NdAgAs₂ (P4/nmm) by DFT-r2SCAN -> E_hull 12 meV atom⁻¹, electronic DOS g(EF) 0.21 per eV per atom, unrenormalized Sommerfeld coefficient γ0 2.00 mJ/(mol K²), density ρ 7.68 g/cm^3
Nb2NiSe2S4 (C2/m) by r2SCAN+rVV10 -> E_hull 48 meV atom⁻¹, atomisation energy per atom 4.91 eV per atom, electronic DOS g(EF) 0.20 per eV per atom, unrenormalized Sommerfeld coefficient γ0 4.23 mJ/(mol K²), density ρ 4.84 g/cm^3
Ta₄SeS (P4mm) by r2SCAN+rVV10 -> E_hull 30 meV atom⁻¹, atomisation energy per atom 7.14 eV per atom, electronic DOS g(EF) 0.59 per eV per atom, unrenormalized Sommerfeld coefficient γ0 8.34 mJ/(mol K²), density ρ 12.93 g/cm^3, DFT+SOC formation energy -0.619 eV per atom
ScRhSn (P6₃/mmc) by DFT-r2SCAN -> E_hull 38 meV atom⁻¹, atomisation energy per atom 5.11 eV per atom, electronic DOS g(EF) 0.42 per eV per atom, unrenormalized Sommerfeld coefficient γ0 2.97 mJ/(mol K²), density ρ 7.99 g/cm^3, DFT+SOC formation energy -0.862 eV per atom
CaPdAgSn (F-43m) by DFT-r2SCAN -> E_hull 128 meV atom⁻¹, atomisation energy per atom 3.58 eV per atom, electronic DOS g(EF) 0.38 per eV per atom, unrenormalized Sommerfeld coefficient γ0 3.60 mJ/(mol K²), density ρ 7.68 g/cm^3, DFT+SOC formation energy -0.500 eV per atom
La₆C₂NCl₃ (C2/m) by DFT-r2SCAN -> E_hull 0.0 meV atom⁻¹, atomisation energy per atom 5.43 eV per atom, electronic DOS g(EF) 0.41 per eV per atom, unrenormalized Sommerfeld coefficient γ0 11.6 mJ/(mol K²), density ρ 5.86 g/cm^3
Cs₂Pu₂Cl₇ (Cmmm) by r2SCAN+rVV10 -> E_hull 28 meV atom⁻¹, atomisation energy per atom 4.07 eV per atom, electronic DOS g(EF) 0.74 per eV per atom, unrenormalized Sommerfeld coefficient γ0 19.1 mJ/(mol K²), density ρ 4.59 g/cm^3, DFT+SOC formation energy -2.376 eV per atom
Ca₂IrZn₂ (Immm) by DFT-r2SCAN -> E_hull 34 meV atom⁻¹, atomisation energy per atom 3.25 eV per atom, electronic DOS g(EF) 0.43 per eV per atom, unrenormalized Sommerfeld coefficient γ0 5.05 mJ/(mol K²), density ρ 6.32 g/cm^3, DFT+SOC formation energy -0.392 eV per atom